With r2SCAN with HSE06 band edges, we obtain for Mg on Ga's site in Ga5As3S3 in Pmm2 (site 2g at 0 0.35 0.03, in the growth that favours it most) (remark: further charges may be stable) a defect formation energy at mid-gap of 0.85 eV.
Calculations on N substituting for O (N(O)) in AgPO₃ in P2₁/c (site 4e at 0.43 0.63 0.29, in the growth that favours it most) with r2SCAN with HSE06 band edges (remark: further charges may be stable) yield a defect formation energy at mid-gap of 2.15 eV.
With r2SCAN with HSE06 band edges, we obtain for O vacancy in Ca2BiO2(AsO4) in Cmc21 (site 8b at 0.15 0.5 0.75, in the growth that favours it most) (remark: further charges may be stable) a defect formation energy at mid-gap of 1.89 eV.
Calculations on F substituting for O (F(O)) in SrBiO₂Br in Cmcm (in the growth that favours it most) with r2SCAN with HSE06 band edges (remark: further charges may be stable) yield a defect formation energy at mid-gap of 0.50 eV.
Calculations on S vacancy in ZnS in P3m1 (site 1a at 0 0 0.34, in the growth that favours it most) with r2SCAN with HSE06 band edges (remark: further charges may be stable) yield a defect formation energy at mid-gap of 2.00 eV.
Calculations on S on P's site in marcasite-type RuP2 in Pnnm (in the growth that favours it most) with r2SCAN with HSE06 band edges (remark: further charges may be stable) yield a defect formation energy at mid-gap of 0.20 eV.
With r2SCAN+rVV10 with HSE06 band edges, we obtain for a vacant Cd site (Va(Cd)) in CdSbP in C2 (site 2b at 0 0.31 0.5, in the growth that favours it most) (remark: further charges may be stable) a defect formation energy at mid-gap of 1.45 eV.
Calculations on a vacant Mg site (Va(Mg)) in ordered MgTe₀.₅Se₀.₅ in P3m1 (site 1a at 0 0 0, in the growth that favours it most) with r2SCAN+rVV10 with HSE06 band edges yield a defect formation energy at mid-gap of 1.81 eV.